DFT results

KIrO$_4$ (No. 88) by r2SCAN meta-GGA -> formation energy -0.9 eV/atom
Ga$_3$BN$_4$ (No. 215) by r2SCAN meta-GGA -> formation energy -0.6 eV/atom